orthorhombic Cu2B2SeS3 (space group Pmn21, No. 31) | PBE | total spin moment per formula unit 0.00 μB
YBi2O4F (space group P4/mmm) | HSE06+D3 | total spin moment per formula unit 0.00 μB
rhombohedral Fe8SnGeSi6 (space group R3, No. 146) | PBE (remark: another spin order may be lower) | total spin moment per formula unit 8.07 μB
Cs3Sm7Te12 (space group Pmn21) | HSEsol (remark: 4f moments left out) | total spin moment per formula unit 0.00 μB
orthorhombic MnPtCo4 (space group Cmmm, No. 65) | PBEsol (remark: another spin order may be lower) | total spin moment per formula unit 9.88 μB
monoclinic Be2PdBr6 (space group P21/c, No. 14) | optB86b-vdW | total spin moment per formula unit 0.00 μB
orthorhombic Gd2NiZn3 (space group Pmm2, No. 25) | PBEsol (remark: another spin order may be lower) | total spin moment per formula unit 14.42 μB
perovskite KNiF3 (space group Pm-3m, No. 221) | r2SCAN+U+rVV10 | total spin moment per formula unit 0.00 μB
cubic Cs2KMoI6 (space group Fm-3m, No. 225) | PBEsol+SOC (remark: another spin order may be lower) | total spin moment per formula unit 2.99 μB
atacamite Cu2(OH)3Cl | r²SCAN | total spin moment per formula unit 0.00 μB
Cu4Sc3GaO8 (space group P63/mmc) | r²SCAN | total spin moment per formula unit 0.00 μB
monoclinic CaMnSe2O8 (space group C2/m, No. 12) | r²SCAN (remark: another spin order may be lower) | total spin moment per formula unit 5.00 μB